Simulation summary

Compound & Symmetry & Functional & Result \\
\hline
Cd$_3$Hg$_2$S$_3$Te$_2$ & No. 119 & SevenNet-0 (machine-learned potential) & unit cell volume 604.9 Å³; number of atoms in the cell 20; volume per atom 30.25 Å³ \\
zinc-blende GaSb & F-43m & PET-OMAD-S (machine-learned potential) & unit cell volume 228.1 Å³; number of formula units Z 4 \\
HfAgGa2 & P4/mmm & r²SCAN & cell volume V 68.64 Å³; number of atoms in the cell 4; volume per atom 17.16 Å³ \\
As2Se3 & C2/m & r2SCAN+rVV10 & cell volume (Z = 4) 483.1 Å³ \\
Ba6GaSb2 & P-62m & GGA-PBEsol & cell volume (Z = 1) 361.2 Å³; volume per atom 40.13 Å³ \\
AlAs$_3$Ga$_2$ & No. 156 & PET-OMat-S+D3(BJ) (machine-learned potential) & unit cell volume (12 atoms) 274.6 Å³ \\
Au3N & Pm-3m & r²SCAN & volume of the unit cell 78.48 Å³; number of formula units Z 1 \\
FrRbK2Cl4 & P2/m & PET-MAD-S 1.6 (machine-learned potential) & unit cell volume 289.4 Å³; number of formula units Z 1 \\
YZr2B6 & P6/mmm & optB86b-vdW & unit cell volume (Z = 1) 96.89 Å³ \\
Cl$_3$H$_3$NP & No. 11 & r2SCAN+D4 & cell volume (Z = 2) 253.3 Å³ \\
potassium hydrosulfide & No. 63 & HSE & unit cell volume 279.5 Å³; number of formula units Z 4 \\
beta-iron disilicide & - & GGA-PBEsol & unit cell volume (Z = 16) 584.2 Å³ \\
B$_3$In$_2$P$_4$Sb & No. 8 & r²SCAN & cell volume V (20 atoms) 352.3 Å³ \\
SnSSe & C2/m & SevenNet-l3i5+D3(BJ) (machine-learned potential) & unit cell volume (24 atoms) 586.9 Å³; volume per atom 24.46 Å³ \\
Nb$_2$S$_3$ & No. 194 & r²SCAN & volume of the conventional unit cell (Z = 2) 185.3 Å³ \\
SiO2 & I41/amd & non-SCC DFTB (tight binding) & unit-cell volume (12 atoms) 98.16 Å³ \\
LiO$_2$V & No. 12 & r2SCAN+U & unit cell volume (Z = 2) 71.52 Å³ \\
La4Au3Ga & Pmm2 & HSE & cell volume V (8 atoms) 224.1 Å³; volume per atom 28.01 Å³ \\
S$_2$SeSn$_3$ & No. 63 & GGA-PBEsol & cell volume (24 atoms) 589.3 Å³ \\
La2CrO4 & I4/m & r2SCAN+U & unit-cell volume (Z = 4) 471.5 Å³ \\
Dy$_2$O$_2$Se & No. 164 & r²SCAN & unit cell volume 85.95 Å³; number of atoms in the cell 5 \\
orthorhombic perovskite strontium hafnate & No. 62 & GGA-PBEsol & cell volume 268.3 Å³; number of formula units Z 4 \\
CsCl-type SiRu & Pm-3m & revTPSS & volume of the unit cell 24.73 Å³; number of formula units Z 1; volume per atom 12.37 Å³ \\
ZnCAs2 & R-3m & PET-MAD-S 1.6 (machine-learned potential) & unit cell volume (hexagonal axes, Z = 3) 248.9 Å³; volume per atom 20.74 Å³ \\
AlAsGa$_2$N$_2$ & No. 156 & PET-OMat-S (machine-learned potential) & unit cell volume 89.70 Å³; number of formula units Z 1 \\
4H-ZnS & P63mc & Stillinger-Weber (force field) & cell volume V 157.9 Å³; number of atoms in the cell 8 \\
BaCaZr2O6 & P4/mmm, tetragonal & rigid-ion Morse (force field) & volume of the unit cell 143.9 Å³; number of formula units Z 1 \\
GeHgNd$_2$O$_6$ & No. 123 & MACE-MPA-0 (machine-learned potential) & unit cell volume 136.9 Å³; number of formula units Z 1; volume per atom 13.69 Å³ \\
CGe$_3$Si$_3$Sn & No. 8 & PET-MAD-S 1.6 (machine-learned potential) & cell volume (16 atoms) 311.8 Å³ \\
RuCo3Ni3 & R3m & r²SCAN & unit cell volume (hexagonal axes, 21 atoms) 236.8 Å³ \\
Cd$_3$MgSe$_3$Te & No. 8 & PET-OMAD-S (machine-learned potential) & unit cell volume 466.5 Å³; number of atoms in the cell 16 \\
GeHfO$_8$Si$_2$ & No. 47 & revTPSS & unit cell volume (12 atoms) 114.9 Å³ \\